First-principles data

When KTe₃O₆F in #148 is calculated with diffusion Monte Carlo on cohesion (with LDA's fixed nodes, against r2SCAN+rVV10), the ΔE_coh (DMC − DFT) is -0.30 eV/atom.